r²SCAN predicts that InAl₃Ga₃P₄Sb₃ (Cm, no. 8) (+3% biaxial strain in the (001) plane) has a strain-induced change in total energy of 16.72 meV/atom and an average in-plane stress (tensile positive) of 3.521 GPa.

rev-vdW-DF2 predicts that ordered Hf₀.₅Zr₀.₅S₂ (P2/m, no. 10) (-0.8% biaxial strain in the (001) plane) has a strain-induced change in total energy of 0.890 meV/atom and an average in-plane stress (tensile positive) of -0.764 GPa.